With OFR2, we obtain for Ag₂LaAs₂ (space group #164) a formation energy per atom of -0.64 eV atom⁻¹.

With DFT-r2SCAN, we obtain for Eu₂SiO₄(CO₃) (space group #2) a formation energy per atom of -2.78 eV atom⁻¹.

With r²SCAN+rVV10, we obtain for Cu₂HfS₃ (space group #11) a formation energy per atom of -0.93 eV atom⁻¹.

With MACE-MPA-0 (machine-learned potential), we obtain for ordered ReSTe₀.₇₅Se₀.₂₅ (space group #160) a formation energy per atom of -0.43 eV atom⁻¹.

Calculations on SrMnGa₂Ge (space group #123) with DFT-r2SCAN yield a formation energy per atom of -0.30 eV atom⁻¹.

With PET-MAD-S 1.6 (machine-learned potential), we obtain for ScPdCu (space group I4mm) a formation energy per atom of -0.59 eV atom⁻¹.

With r²SCAN+rVV10, we obtain for NbAtCl₃ (space group #71) a formation energy per atom of -1.29 eV atom⁻¹.

Calculations on GaSiO3 (space group C2/c) with r²SCANh yield a formation energy per atom of -2.49 eV atom⁻¹.

With r²SCAN+rVV10, we obtain for MgB₂C₂ (space group #58) a formation energy per atom of -0.23 eV atom⁻¹.

Calculations on TiNbPd8 (space group P4/m) with DFT-PBEsol yield a formation energy per atom of -0.43 eV atom⁻¹.

With r²SCAN+rVV10, we obtain for Sc₂Te₃ (scandium(III) telluride) (space group #12) a formation energy per atom of -1.44 eV atom⁻¹.

With PET-OMAD-S+D3(BJ) (machine-learned potential), we obtain for CsMgAgSe₂ (space group #67) a formation energy per atom of -0.92 eV atom⁻¹.